Simulation summary

Task: estimate the r²SCAN result for KBa2Nb3O10 (P4/mmm).
Answer: mean atoms-in-molecules (AIM) charge on K 0.91 e, mean atoms-in-molecules (AIM) charge on Ba 1.59 e, mean atoms-in-molecules (AIM) charge on Nb 2.81 e and mean atoms-in-molecules (AIM) charge on O -1.25 e

Task: estimate the r²SCAN+rVV10 result for Tl2AgAsCl6 (I4/m).
Answer: mean atoms-in-molecules (AIM) charge on Tl 0.80 e, mean atoms-in-molecules (AIM) charge on Ag 0.66 e, mean atoms-in-molecules (AIM) charge on As 1.33 e and mean atoms-in-molecules (AIM) charge on Cl -0.60 e

Task: estimate the r²SCAN+rVV10 result for C10H10Cu3N4O12 (P21/c).
Answer: mean atoms-in-molecules (AIM) charge on Cu 1.24 e, mean atoms-in-molecules (AIM) charge on C 0.86 e, mean atoms-in-molecules (AIM) charge on O -1.23 e, mean atoms-in-molecules (AIM) charge on N -0.74 e and mean atoms-in-molecules (AIM) charge on H 0.54 e

Task: estimate the r²SCAN+rVV10 result for PtZr6Br15 (Im-3m).
Answer: mean atoms-in-molecules (AIM) charge on Pt -2.55 e, mean atoms-in-molecules (AIM) charge on Zr 2.01 e and mean atoms-in-molecules (AIM) charge on Br -0.64 e

Task: estimate the r²SCAN result for Au2GaAl (R3m).
Answer: mean atoms-in-molecules (AIM) charge on Au -1.25 e, mean atoms-in-molecules (AIM) charge on Ga 0.60 e and mean atoms-in-molecules (AIM) charge on Al 1.90 e

Q: What does r²SCAN+rVV10 give for Cs2RbScBi2 (Ibam)?
A: The mean atoms-in-molecules (AIM) charge on Cs is 0.69 e, the mean atoms-in-molecules (AIM) charge on Rb is 0.69 e, the mean atoms-in-molecules (AIM) charge on Sc is 1.51 e and the mean atoms-in-molecules (AIM) charge on Bi is -1.79 e.

Task: estimate the r²SCAN result for Tm2Pd2Pb (P4/mbm).
Answer: mean atoms-in-molecules (AIM) charge on Tm 1.61 e, mean atoms-in-molecules (AIM) charge on Pd -1.30 e and mean atoms-in-molecules (AIM) charge on Pb -0.63 e

Q: What does r²SCAN give for Ir2PtZn4 (Cmmm)?
A: The mean atoms-in-molecules (AIM) charge on Ir is -0.76 e, the mean atoms-in-molecules (AIM) charge on Pt is -0.69 e and the mean atoms-in-molecules (AIM) charge on Zn is 0.55 e.

Q: What does r²SCAN give for Hf6CrAs2 (P-62m)?
A: The mean atoms-in-molecules (AIM) charge on Hf is 0.91 e, the mean atoms-in-molecules (AIM) charge on Cr is -1.68 e and the mean atoms-in-molecules (AIM) charge on As is -1.89 e.

Q: What does r²SCAN+rVV10 give for Na2InPaTe4 (P2/m)?
A: The mean atoms-in-molecules (AIM) charge on Na is 0.85 e, the mean atoms-in-molecules (AIM) charge on In is 0.71 e, the mean atoms-in-molecules (AIM) charge on Pa is 1.87 e and the mean atoms-in-molecules (AIM) charge on Te is -1.07 e.

Q: What does r²SCAN give for Ti3Ta3B4 (Amm2)?
A: The mean atoms-in-molecules (AIM) charge on Ti is 1.15 e, the mean atoms-in-molecules (AIM) charge on Ta is 0.84 e and the mean atoms-in-molecules (AIM) charge on B is -1.49 e.

Task: estimate the r²SCAN+rVV10 result for C14H15FN4O4 (P-1).
Answer: mean atoms-in-molecules (AIM) charge on C 0.60 e, mean atoms-in-molecules (AIM) charge on H 0.16 e, mean atoms-in-molecules (AIM) charge on O -1.21 e, mean atoms-in-molecules (AIM) charge on N -1.32 e and mean atoms-in-molecules (AIM) charge on F -0.69 e